SnSiGe₂ (space group R3m, rhombohedral), -1.5% biaxial strain in the (0001) plane; GAM; V/N 26 Å^3/atom
Ba₄LaCrTi₄O₁₅ (space group Cmmm, orthorhombic); HSE06 hybrid DFT; maximum magnitude of the atomic-sphere moment μ(Cr) 2.41 Bohr magnetons
HfRhPdIn (space group F-43m, cubic); r2SCAN meta-GGA; D(EF) with spin-orbit interaction 0.57 per eV per atom
Au₂Cu₃InSn₆ (space group Cm, monoclinic), neutral tin-site vacancy (V_{Sn}) (next to 4 Cu), 36-atom cell; r2SCAN meta-GGA; density of states within about 0.4 eV of the Fermi energy 0.377 states/eV per atom